DFT results

| Compound | Symmetry | System | Functional | Result |
|---|---|---|---|---|
| HInS | Pm, #6 | - | r²SCAN+D3(BJ) | E_f -0.5 eV atom⁻¹ |
| Cs5GeP3 | Pnma, #62 | - | r²SCAN+SOC | electronic band gap at the r2SCAN+SOC level 1.09 eV |
| NbO8Rb3 | I-42m, #121 | - | r²SCAN | highest transverse thin-film piezoelectric coefficient e31,f 0.47 C m⁻²; highest figure of merit for piezoelectric energy harvesting 2.4 GPa |
| As3Cl3S2Se | R3, #146 | - | rev-vdW-DF2 | computed energy band gap 1.2 eV |
| Cs7Fe4S8 | Cc | - | r²SCAN+rVV10 | compression modulus 22 GPa |
| C7H6N4Zn | C2/c | - | r²SCAN+rVV10 | compression modulus 19 GPa |
| AlInWO6 | P312 | -1% biaxial strain in the (10-10) plane | PET-OMat-S (machine-learned potential) | strain-induced change in total energy 2.594 meV per atom; mean in-plane stress σ∥ (positive = tensile) -3.884 GPa |
| SrMgSi | Pnma | +2% uniaxial strain along [100], other dimensions held | revM11 | computed energy band gap 4.4 eV |
| Ba2NiS5Zr | Cmc21, #36 | at a temperature of 300 K | r²SCAN+rVV10 | median group velocity vg of the heat carriers in the most thermally resistive direction 1.6 km s⁻¹; median phonon scattering time for heat-carrying modes in the direction of poorest heat conduction 19 ps |
| Sr2CaMgSe4 | P2/m | electrons | r²SCAN+SOC | peak τ-scaled power factor σS²/τ at 300 K 8.9 ×10¹⁰ W/(m K² s); peak τ-scaled power factor σS²/τ at 600 K 27 ×10¹⁰ W/(m K² s); peak τ-scaled power factor σS²/τ at 900 K 52 ×10¹⁰ W/(m K² s) |
| MgNiSi3 | C2/m, #12 | Co substituting for Ni, substituted fraction x = 1/10 | PBEsol | average DOS within approximately ±0.4 eV of the Fermi level 0.265 states/eV per atom |
| CaCoRuSi2 | I-4m2, #119 | - | r²SCAN | R at λ = 450 nm 38 %; R at λ = 550 nm 47 %; R at λ = 633 nm 48 %; R at λ = 650 nm 49 % |